First-principles data

Mo4HfSiN2 (P-6m2) by LDA → volume of the conventional unit cell (8 atoms) 105.5 Å³
Be3MgS2Te2 (R3m) by PBEsol+D3(BJ) → volume of the conventional unit cell (hexagonal axes) 469.6 Å³, number of formula units Z 3
rhombohedral CdCaLi₄Ge₂ (R3̄m) by PBE → volume of the conventional unit cell (hexagonal axes, Z = 3) 433.6 Å³
cubic BiCaLi (F4̄3m) by r2SCANh → volume of the conventional unit cell (Z = 4) 376.8 Å³
PbSb2Te4 (I-4m2) by LDA → volume of the conventional unit cell 467.4 Å³, number of atoms in the cell 14
hexagonal AlMg₂CaN₃ (P6₃mc) by r2SCAN+rVV10 → volume of the conventional unit cell 173.7 Å³, number of atoms in the cell 14, volume per atom 12.41 Å³
orthorhombic ordered Si₀.₅Ge₀.₂₅Sn₀.₂₅ (Pmma) by PET-OMAD-S (machine-learned potential) → volume of the conventional unit cell 190.6 Å³, number of atoms in the cell 8, volume per atom 23.83 Å³
monoclinic samarium oxide by PBE → volume of the conventional unit cell (30 atoms) 457.8 Å³
monoclinic VTaCaO₆ (Cm) by PBEsol (remark: doubtful) → volume of the conventional unit cell 289.3 Å³, number of formula units Z 2, volume per atom 16.07 Å³
rhombohedral Gd₃CdO (R3̄m) by CHGNet 0.3.0 (machine-learned potential) → volume of the conventional unit cell (hexagonal axes) 357.7 Å³, number of formula units Z 3, volume per atom 23.84 Å³
cubic WCr₆Si (Pm3̄) by HSE06 → volume of the conventional unit cell 95.31 Å³, number of formula units Z 1
rhombohedral Mo₆Ti (R3̄m) by HSE12s → volume of the conventional unit cell (hexagonal axes) 321.8 Å³, number of atoms in the cell 21, volume per atom 15.32 Å³
MgCdSSe (R3m) by r²SCAN → volume of the conventional unit cell (hexagonal axes, 24 atoms) 617.6 Å³, volume per atom 25.73 Å³
monoclinic SbTe₂ (C2/m) by rev-vdW-DF2 → volume of the conventional unit cell (24 atoms) 807.4 Å³, volume per atom 33.64 Å³
tetragonal ZnFe₂MnN (P4/mmm) by HSEsol → volume of the conventional unit cell 57.20 Å³, number of atoms in the cell 5
monoclinic N₂H₈Ge₇O₁₅ (C2/c) by r²SCAN → volume of the conventional unit cell (128 atoms) 1409 Å³